First-principles data

Calculations on PdPtZnTe6 (P312) (on the lattice of PdPtNiTe6) with PBEsol+DMFT yield an electronic specific heat coefficient Cel/T of 10.917 mJ/(mol K²).

With PBEsol+DMFT, we obtain for Ti₂Zr₃Al (#123) an electronic specific heat coefficient Cel/T of 24.564 mJ/(mol K²).

Calculations on Zn₂Rh₃Cr (#123) with r²SCAN yield an E_hull of 19 meV atom⁻¹, an energy of cohesion of 4.15 eV atom⁻¹, a density of states at the Fermi level of 0.43 per eV per atom, a γ_band of 6.06 mJ/(mol K²) and a theoretical density of 10.16 g/cm^3.

With PBEsol+DMFT, we obtain for AlNiAg₂Te₄ (#5) an electronic specific heat coefficient Cel/T of 14.880 mJ/(mol K²).

With r2SCAN+rVV10, we obtain for InCe₃Tl₃S₈ (#166) an E_hull of 72 meV atom⁻¹, an energy of cohesion of 4.60 eV atom⁻¹, a density of states at the Fermi level of 0.98 per eV per atom, a γ_band of 34.8 mJ/(mol K²), a theoretical density of 5.48 g/cm^3 and a SOC-corrected formation energy of -1.412 eV atom⁻¹.

Calculations on In₃CuLa₄ (#123) with r²SCAN yield an E_hull of 43 meV atom⁻¹, an energy of cohesion of 3.85 eV atom⁻¹, a density of states at the Fermi level of 0.89 per eV per atom, a γ_band of 16.80 mJ/(mol K²) and a theoretical density of 6.86 g/cm^3.

Calculations on SnPd₂S₃ (#164) with r²SCAN yield an E_hull of 115 meV atom⁻¹, an energy of cohesion of 3.76 eV atom⁻¹, a density of states at the Fermi level of 0.45 per eV per atom, a γ_band of 6.36 mJ/(mol K²), a theoretical density of 6.11 g/cm^3 and a SOC-corrected formation energy of -0.372 eV atom⁻¹.

Calculations on Ca2ZrO4 (Pbam) with r²SCAN yield an isochoric heat capacity CV at T = 50 K of 14.0 J/(mol K), an isochoric heat capacity CV at T = 100 K of 51.8 J/(mol K), an isochoric heat capacity CV at T = 200 K of 112.0 J/(mol K), an isochoric heat capacity CV at T = 298 K of 139.3 J/(mol K), an isochoric heat capacity CV at T = 600 K of 164.5 J/(mol K) and an isochoric heat capacity CV at T = 1000 K of 170.8 J/(mol K).